compound  space group  functional  remark  result
VTa₃O₁₀  Pm  PET-OMat-S (machine-learned potential)  -  cell volume V (Z = 1) 192.4 Å³
Os₃Tc  P6₃/mmc  r2SCAN  -  unit cell volume (8 atoms) 112.3 Å³
WCoCu  P3112  EAM (force field)  -  unit-cell volume (9 atoms) 117.8 Å³
InBa₃O₄F  I4/mcm  r2SCAN  -  volume of the conventional unit cell (36 atoms) 653.2 Å³
VPtTe4  P2/m  PBE+D3(BJ)  -  unit cell volume 147.4 Å³; number of formula units Z 1
Hf2SnC MAX phase  P63/mmc  HSE06  -  unit-cell volume (8 atoms) 138.6 Å³
GdLuO3  P3m1  SevenNet-0 (machine-learned potential)  -  unit cell volume (5 atoms) 67.98 Å³; volume per atom 13.60 Å³
CaMnSiO4  Pnma  PBE+U  -  unit cell volume 369.0 Å³; number of formula units Z 4
HfSiC2  P3m1  AM05  -  unit cell volume 51.77 Å³; number of atoms in the cell 4
Ru₂Bi₂O₇ pyrochlore  -  MACE-MPA-0+D3(BJ) (machine-learned potential)  -  cell volume 1113 Å³; number of atoms in the cell 88; volume per atom 12.64 Å³
Mn₂NF  R-3m  PBEsol  not the ground state  cell volume V (hexagonal axes) 121.6 Å³; number of formula units Z 3
Al₃InSb₂As₂  R3m  PBEsol  -  volume of the unit cell (hexagonal axes) 654.0 Å³; number of formula units Z 3
AlSiP₃  Pnma  r2SCAN  -  cell volume (Z = 4) 355.2 Å³
GaIn₂SbAs₂  Imm2  SevenNet-0 (machine-learned potential)  -  unit-cell volume (12 atoms) 356.4 Å³
GeSb₂Se₂Te₂  R-3m  SevenNet-l3i5 (machine-learned potential)  -  cell volume V (hexagonal axes, Z = 3) 589.9 Å³; volume per atom 28.09 Å³
L12 Au₃Ag  -  PET-OMAD-S (machine-learned potential)  -  unit-cell volume 67.38 Å³; number of atoms in the cell 4
MnKO₄  I4₁/a  r2SCAN+rVV10  -  volume of the conventional unit cell (Z = 4) 365.8 Å³; volume per atom 15.24 Å³
ZnBaF₄  Cmcm  r2SCAN+rVV10  -  volume of the conventional unit cell (Z = 4) 337.2 Å³
WRh2  I41/amd  r2SCAN+SOC  -  unit cell volume (24 atoms) 343.2 Å³
TiSi₃C₄  Cm  PBEsol  -  unit cell volume 175.3 Å³; number of atoms in the cell 16; volume per atom 10.95 Å³
NiRu₂PtSi₄  Pm  PET-OMat-S (machine-learned potential)  -  unit cell volume (Z = 1) 109.4 Å³; volume per atom 13.68 Å³
Mn5SiC2  Cmcm  r2SCAN  -  conventional cell volume 345.6 Å³; number of atoms in the cell 32; volume per atom 10.80 Å³
ZrMn₂F₈  C2/m  r2SCAN+U  -  cell volume 290.8 Å³; number of atoms in the cell 22
HfPo₂O₆  P4₂/mnm  r2SCAN  -  unit cell volume 261.7 Å³; number of atoms in the cell 18; volume per atom 14.54 Å³